DFT results

The (11-20) surface of BaNb4O11 in P6322 was studied in r2SCAN meta-GGA, where its surface ionization energy equals 6.64 eV.
The (3 1 0) facet of Y2VO4(PO4) in #119 (terminated by O (out of YVO2), with O, O, YP and O beneath, from the bulk band edges) was studied in HSE06 hybrid DFT, where its surface ionization energy equals 8.68 eV.
Within r2SCAN meta-GGA, the (103) surface of CuBS2 in I-42d (ending in S over B, from the bulk band edges) is found to have a surface ionization energy of 6.14 eV.
Within r2SCAN+rVV10, the (1 1 4) facet of AgIn3P2Te2 in #115 (In-terminated, with PTe beneath, from the bulk band edges) is found to have a surface ionization energy of 4.98 eV.
The (0 0 1) facet of dirubidium tungstate in #12 (O-terminated, with O and Rb beneath, from the bulk band edges) was studied in r2SCAN meta-GGA, where its surface ionization energy equals 6.77 eV.
The (100) surface of Ho2ZnS4 in Pnma (ending in Ho over 2 S, from the bulk band edges) was studied in r2SCAN meta-GGA (remark: 4f levels left out), where its surface ionization energy equals 6.75 eV.
The (3 0 -1) facet of Mg2Si2AsP3 in #5 (P-terminated, with Mg2Si2AsP beneath, from the bulk band edges) was studied in r2SCAN meta-GGA, where its surface ionization energy equals 5.68 eV.
The (11-20) facet of BaSr2MgSi2O8 in #164 (terminated by 2 O, with BaSr2MgSi2O4 beneath, from the bulk band edges) was studied in r2SCAN meta-GGA, where its surface ionization energy equals 6.44 eV.
The (0 0 1) facet of YInS2 in #5 was studied in r2SCAN+rVV10, where its surface ionization energy equals 5.60 eV.
Within r2SCAN+U, the (1 0 -1) facet of sodium cuprate(III) in #12 is found to have a surface ionization energy of 5.87 eV.
The (0 1 0) facet of ordered GeTe0.25Se0.75 in #31 (terminated by 2 Ge, with 2 Se beneath, from the bulk band edges) was studied in r2SCAN+rVV10, where its surface ionization energy equals 4.48 eV.
The (21-34) facet of CaVO2 in #166 (CaVO2-terminated, with CaVO2 beneath, from the bulk band edges) was studied in HSE06 hybrid DFT, where its surface ionization energy equals 2.82 eV.
The (110) surface of PbClBr in Pnma (7.8 Å film) was studied in DFT-LDA, where its surface ionization energy equals 6.93 eV.
A two-dimensional structure of CuC3NH4I in #2 (2-layer slab) was studied in HSE06+D3, where its surface ionization energy equals 5.14 eV.
The (1 1 0) facet of NaMgSbO4 in #60 was studied in r2SCAN meta-GGA, where its surface ionization energy equals 5.65 eV.
The (001) surface of anorpiment (As2S3) in P-1 (ending in S over As, S, As, S and S, from the bulk band edges) was studied in r2SCAN+rVV10, where its surface ionization energy equals 5.72 eV.